Calculated properties

compound & symmetry & case & theory & remark & result \\
\hline
KYLuF7 & Amm2 & - & r2SCAN meta-GGA & - & density 4.391 g/cm³; mean distance to the nearest neighbour 2.257 Å; lattice constant a 4.287 Å; lattice constant b 6.936 Å; lattice constant c 11.09 Å; mean distance from the K site to its 10 nearest neighbours 3.013 Å \\
Zr2SnN & P63/mmc & - & r2SCAN meta-GGA & - & density 7.563 g/cm³; mean distance to the nearest neighbour 2.480 Å; lattice constant a 3.305 Å; lattice constant c 14.63 Å; mean distance from the Zr site to its 3 nearest neighbours 2.283 Å \\
non-crystalline 29Nb2O5·55.1TiO2·15.9La2O3 & - & - & r2SCAN+rVV10 & a learned potential made the glass & density 4.904 g/cm³; Young's modulus 95.427 GPa; mean coordination of the cations 6.144; mean bond length 2.118 Å; formation energy -3.247 eV/atom \\
HfTiC2 & R-3m, No. 166 & - & r2SCAN meta-GGA & - & density 9.17 g/cm³; energy above competing phases 47 meV/atom; cohesive energy 7.55 eV/atom; states at Fermi level 0.12 per eV per atom \\
TiNi3Al2 & P-3m1, No. 164 & - & r2SCAN+rVV10 & - & density 6.32 g/cm³; energy above competing phases 11 meV/atom; cohesive energy 5.16 eV/atom; states at Fermi level 0.54 per eV per atom \\
BaCaAg4 & P6/mmm, No. 191 & - & r2SCAN meta-GGA & - & density 6.38 g/cm³; energy above competing phases 0 meV/atom; cohesive energy 2.89 eV/atom; states at Fermi level 0.30 per eV per atom \\
YCo4Ga8 & I4/mmm, No. 139 & - & r2SCAN meta-GGA & - & density 7.94 g/cm³; energy above competing phases 45 meV/atom; cohesive energy 3.81 eV/atom; states at Fermi level 0.46 per eV per atom \\
Sc2Ni3P4 & P-4m2, No. 115 & - & r2SCAN meta-GGA & - & density 5.18 g/cm³; energy above competing phases 11 meV/atom; cohesive energy 4.99 eV/atom; states at Fermi level 0.31 per eV per atom \\
LaCoC & P42/mmc, No. 131 & - & r2SCAN meta-GGA & - & density 6.61 g/cm³; energy above competing phases 24 meV/atom; cohesive energy 5.63 eV/atom; states at Fermi level 0.27 per eV per atom \\
NiTl6 & P4/mmm & - & r2SCAN meta-GGA & - & density 11.39 g/cm³; mean distance to the nearest neighbour 2.943 Å; mean distance from Ni to its 8 nearest neighbours 2.809 Å \\
LaB2N3 & P21, No. 4 & - & r2SCAN meta-GGA & - & density 4.54 g/cm³; energy above competing phases 71 meV/atom; cohesive energy 6.55 eV/atom \\
Hf2Te11 & Amm2, No. 38 & - & r2SCAN+D4 & - & density 6.35 g/cm³; energy above competing phases 23 meV/atom; states at Fermi level 0.07 per eV per atom \\
non-crystalline Si0.59Ta0.23Sc0.18O1.35N0.45 & - & - & a learned potential & - & density 4.087 g/cm³; number density 73.154 atoms/nm³; mean coordination of the cations 4.560 \\
MgHfN2 & R-3m, No. 166 & - & r2SCAN meta-GGA & - & density 8.616 g/cm³; mean distance to the nearest neighbour 2.213 Å; lattice constant a 3.173 Å; lattice constant c 15.31 Å; mean distance from the Hf site to its 6 nearest neighbours 2.194 Å \\
(NH4)3Fe(PO3F)2F2 & P21/m, No. 11 & - & r2SCAN+U+rVV10 & - & density 2.35 g/cm³ \\
LaRh2B2 & Fddd, No. 70 & - & r2SCAN meta-GGA & - & density 8.05 g/cm³; energy above competing phases -9 meV/atom; cohesive energy 6.18 eV/atom; states at Fermi level 0.38 per eV per atom \\
non-crystalline 60.2ZrO2·13.6La2O3·26.1HfO2 & - & - & r2SCAN+rVV10 & a learned potential made the glass & density 6.570 g/cm³; Young's modulus 129.055 GPa; mean coordination of the cations 6.642; mean bond length 2.227 Å; formation energy -3.714 eV/atom \\
AlNbIrTe5 & C2/m, No. 12 & - & r2SCAN+rVV10 & - & density 6.98 g/cm³; energy above competing phases 178 meV/atom; cohesive energy 4.16 eV/atom; states at Fermi level 0.15 per eV per atom \\
non-crystalline In7Ge23Se30S40 & - & - & r2SCAN+rVV10 & a learned potential made the glass & density 3.578 g/cm³; Young's modulus 18.428 GPa; mean coordination 2.693; mean bond length 2.352 Å; formation energy -0.262 eV/atom \\
CaAl3 & Pm-3m, No. 221 & - & r2SCAN meta-GGA & - & density 2.57 g/cm³; energy above competing phases 127 meV/atom; cohesive energy 3.37 eV/atom; states at Fermi level 0.27 per eV per atom \\
AuMg5Ga4 & R-3m & - & r2SCAN meta-GGA & - & density 5.190 g/cm³; mean distance to the nearest neighbour 2.845 Å; lattice constant a 3.175 Å; lattice constant c 65.67 Å; mean distance from the Mg site to its 12 nearest neighbours 3.015 Å \\
CaScGaO4 & P212121 & no spin & r2SCAN+U & - & density 4.51 g/cm³ \\
non-crystalline 60.5La2O3·24.6SiO2·10.5Ta2O5·4.4Al2O3 & - & - & r2SCAN+rVV10 & a learned potential made the glass & density 6.168 g/cm³; Young's modulus 80.749 GPa; mean coordination of the cations 6.457; mean bond length 2.352 Å; formation energy -3.563 eV/atom \\
Cu2Sn2O5 & P1, No. 1 & - & r2SCAN+rVV10 & - & density 7.11 g/cm³; energy above competing phases 66 meV/atom; cohesive energy 4.69 eV/atom \\